We ran DFT (LDA) on HgSiSe [No. 156] and found that its unit cell volume is 61.50 Å³, its number of atoms in the cell is 3 and its volume per atom is 20.50 Å³.
We ran DFT-r2SCAN on La4RhGa3 [No. 25] and found that its unit cell volume (Z = 1) is 213.6 Å³ and its volume per atom is 26.70 Å³.